DFT results

r²SCAN predicts that CaAg₂Ge₂ (I4/mmm) has a plasma frequency of 5.44 eV, a Fermi velocity v_F (rms) of 9.29 ×10⁵ m/s, a ρ_0 × λ of 15.7 ×10⁻¹⁶ Ω m², a ħω_p,min of 4.96 eV, a maximum plasma frequency of 6.30 eV and a resistivity–mean free path product along the best axis of 12.0 ×10⁻¹⁶ Ω m². r²SCAN predicts that Y6CuSe5 (C2/m) has a plasma frequency of 2.33 eV, a Fermi velocity v_F (rms) of 4.08 ×10⁵ m/s, a ρ_0 × λ of 39.6 ×10⁻¹⁶ Ω m², a ħω_p,min of 2.28 eV, a maximum plasma frequency of 2.39 eV and a resistivity–mean free path product along the best axis of 37.7 ×10⁻¹⁶ Ω m². r²SCAN gives TiPd6Sb (P4/mmm) a plasma frequency of 3.13 eV, a Fermi velocity v_F (rms) of 3.47 ×10⁵ m/s, a ρ_0 × λ of 19.2 ×10⁻¹⁶ Ω m², a ħω_p,min of 2.46 eV, a maximum plasma frequency of 3.42 eV and a resistivity–mean free path product along the best axis of 16.4 ×10⁻¹⁶ Ω m². r²SCAN predicts that Zr3Rh2IrZn3 (P-62m) has a plasma frequency of 3.35 eV, a Fermi velocity v_F (rms) of 3.29 ×10⁵ m/s, a ρ_0 × λ of 15.3 ×10⁻¹⁶ Ω m², a ħω_p,min of 2.72 eV, a maximum plasma frequency of 4.33 eV and a resistivity–mean free path product along the best axis of 9.80 ×10⁻¹⁶ Ω m². r²SCAN predicts that Ag₂Au₆Ge (Cmmm) has a plasma frequency of 6.54 eV, a Fermi velocity v_F (rms) of 9.96 ×10⁵ m/s, a ρ_0 × λ of 12.1 ×10⁻¹⁶ Ω m², a ħω_p,min of 5.72 eV, a maximum plasma frequency of 7.89 eV and a resistivity–mean free path product along the best axis of 8.18 ×10⁻¹⁶ Ω m². r²SCAN gives Fe₅Ni₄ (I4/mmm) a plasma frequency of 6.14 eV, a Fermi velocity v_F (rms) of 6.42 ×10⁵ m/s, a ρ_0 × λ of 11.0 ×10⁻¹⁶ Ω m², a ħω_p,min of 6.14 eV, a maximum plasma frequency of 6.15 eV and a resistivity–mean free path product along the best axis of 10.9 ×10⁻¹⁶ Ω m². r²SCAN predicts that SrPt₂GaGe (P4/nmm) has a plasma frequency of 4.87 eV, a Fermi velocity v_F (rms) of 5.71 ×10⁵ m/s, a ρ_0 × λ of 12.3 ×10⁻¹⁶ Ω m², a ħω_p,min of 3.75 eV, a maximum plasma frequency of 5.34 eV and a resistivity–mean free path product along the best axis of 10.1 ×10⁻¹⁶ Ω m². r²SCAN gives HoZn₃ (Pnma) a plasma frequency of 3.81 eV, a Fermi velocity v_F (rms) of 4.94 ×10⁵ m/s, a ρ_0 × λ of 17.6 ×10⁻¹⁶ Ω m², a ħω_p,min of 3.25 eV, a maximum plasma frequency of 4.31 eV and a resistivity–mean free path product along the best axis of 13.7 ×10⁻¹⁶ Ω m². r²SCAN predicts that Mg₃TiPt₂ (Fd3̄m) has a plasma frequency of 2.69 eV, a Fermi velocity v_F (rms) of 3.29 ×10⁵ m/s and a ρ_0 × λ of 23.0 ×10⁻¹⁶ Ω m². r²SCAN gives NiRh4CuIn2 (P4/mmm) a plasma frequency of 4.46 eV, a Fermi velocity v_F (rms) of 4.84 ×10⁵ m/s, a ρ_0 × λ of 14.8 ×10⁻¹⁶ Ω m², a ħω_p,min of 4.32 eV, a maximum plasma frequency of 4.52 eV and a resistivity–mean free path product along the best axis of 14.3 ×10⁻¹⁶ Ω m². r²SCAN gives Rh₂Pt₃Cu (P4/mmm) a plasma frequency of 5.94 eV, a Fermi velocity v_F (rms) of 4.29 ×10⁵ m/s, a ρ_0 × λ of 6.80 ×10⁻¹⁶ Ω m², a ħω_p,min of 5.18 eV, a maximum plasma frequency of 6.29 eV and a resistivity–mean free path product along the best axis of 5.85 ×10⁻¹⁶ Ω m². r²SCAN gives Hf₄Ti₂Ga₃C₃ (C2/c) a plasma frequency of 3.75 eV, a Fermi velocity v_F (rms) of 5.19 ×10⁵ m/s, a ρ_0 × λ of 19.2 ×10⁻¹⁶ Ω m², a ħω_p,min of 1.76 eV, a maximum plasma frequency of 4.43 eV and a resistivity–mean free path product along the best axis of 14.1 ×10⁻¹⁶ Ω m². r²SCAN predicts that NiCo₂IrSe₈ (P2/m) has a plasma frequency of 1.64 eV, a Fermi velocity v_F (rms) of 2.96 ×10⁵ m/s, a ρ_0 × λ of 60.4 ×10⁻¹⁶ Ω m², a ħω_p,min of 1.39 eV, a maximum plasma frequency of 1.95 eV and a resistivity–mean free path product along the best axis of 50.6 ×10⁻¹⁶ Ω m². r²SCAN gives CaIn₈ (I4/mmm) a plasma frequency of 5.77 eV, a Fermi velocity v_F (rms) of 8.39 ×10⁵ m/s, a ρ_0 × λ of 13.7 ×10⁻¹⁶ Ω m², a ħω_p,min of 5.64 eV, a maximum plasma frequency of 6.01 eV and a resistivity–mean free path product along the best axis of 12.5 ×10⁻¹⁶ Ω m². r²SCAN predicts that HfZr₂AuN (P4/mmm) has a plasma frequency of 3.84 eV, a Fermi velocity v_F (rms) of 4.30 ×10⁵ m/s, a ρ_0 × λ of 14.7 ×10⁻¹⁶ Ω m², a ħω_p,min of 3.67 eV, a maximum plasma frequency of 3.93 eV and a resistivity–mean free path product along the best axis of 14.2 ×10⁻¹⁶ Ω m². r²SCAN gives Zr₂TiInC (P4/mmm) a plasma frequency of 2.89 eV, a Fermi velocity v_F (rms) of 3.55 ×10⁵ m/s, a ρ_0 × λ of 22.5 ×10⁻¹⁶ Ω m², a ħω_p,min of 2.83 eV, a maximum plasma frequency of 2.99 eV and a resistivity–mean free path product along the best axis of 21.6 ×10⁻¹⁶ Ω m². r²SCAN gives Ta2V4Au3C3 (C2/c) a plasma frequency of 3.65 eV, a Fermi velocity v_F (rms) of 3.19 ×10⁵ m/s, a ρ_0 × λ of 12.8 ×10⁻¹⁶ Ω m², a ħω_p,min of 2.76 eV, a maximum plasma frequency of 4.05 eV and a resistivity–mean free path product along the best axis of 10.6 ×10⁻¹⁶ Ω m². r²SCAN gives EuPdTeO₆ (P312) a plasma frequency of 0.61 eV, a Fermi velocity v_F (rms) of 0.73 ×10⁵ m/s, a ρ_0 × λ of 104 ×10⁻¹⁶ Ω m², a ħω_p,min of 0.56 eV, a maximum plasma frequency of 0.70 eV and a resistivity–mean free path product along the best axis of 77.1 ×10⁻¹⁶ Ω m². r²SCAN predicts that CaMgAl (Imma) has a plasma frequency of 5.17 eV, a Fermi velocity v_F (rms) of 6.78 ×10⁵ m/s, a ρ_0 × λ of 13.3 ×10⁻¹⁶ Ω m², a ħω_p,min of 4.52 eV, a maximum plasma frequency of 6.13 eV and a resistivity–mean free path product along the best axis of 10.1 ×10⁻¹⁶ Ω m². r²SCAN gives SrAg₄F₁₂ (Im3̄m) a plasma frequency of 3.55 eV, a Fermi velocity v_F (rms) of 4.94 ×10⁵ m/s and a ρ_0 × λ of 20.0 ×10⁻¹⁶ Ω m². r²SCAN+rVV10 gives Sb₃Te₂Se₂ (C2/m) a plasma frequency of 4.35 eV, a Fermi velocity v_F (rms) of 7.48 ×10⁵ m/s, a ρ_0 × λ of 21.8 ×10⁻¹⁶ Ω m², a ħω_p,min of 2.85 eV, a maximum plasma frequency of 5.48 eV and a resistivity–mean free path product along the best axis of 14.9 ×10⁻¹⁶ Ω m². r²SCAN gives CaZrP2 (R-3m) a plasma frequency of 2.04 eV, a Fermi velocity v_F (rms) of 5.63 ×10⁵ m/s, a ρ_0 × λ of 67.4 ×10⁻¹⁶ Ω m², a ħω_p,min of 1.77 eV, a maximum plasma frequency of 2.17 eV and a resistivity–mean free path product along the best axis of 60.4 ×10⁻¹⁶ Ω m². r²SCAN predicts that KNb4O6 (P4/mmm) has a plasma frequency of 3.49 eV, a Fermi velocity v_F (rms) of 4.84 ×10⁵ m/s, a ρ_0 × λ of 20.0 ×10⁻¹⁶ Ω m², a ħω_p,min of 3.48 eV, a maximum plasma frequency of 3.52 eV and a resistivity–mean free path product along the best axis of 19.6 ×10⁻¹⁶ Ω m². r²SCAN gives Fe2Rh3Si (Cmmm) a plasma frequency of 4.22 eV, a Fermi velocity v_F (rms) of 4.34 ×10⁵ m/s, a ρ_0 × λ of 14.9 ×10⁻¹⁶ Ω m², a ħω_p,min of 3.53 eV, a maximum plasma frequency of 4.88 eV and a resistivity–mean free path product along the best axis of 11.5 ×10⁻¹⁶ Ω m².